{"formula": "orthorhombic Li3Ti3Ir3SnSi2", "sg": "Imm2", "xc": "WC", "remark": "doubtful: it includes the strain energy of another functional's geometry", "excess enthalpy over a mechanical mixture of F-43m LiTiIrSn and F-43m LiTiIrSi [meV atom⁻¹]": 10.98}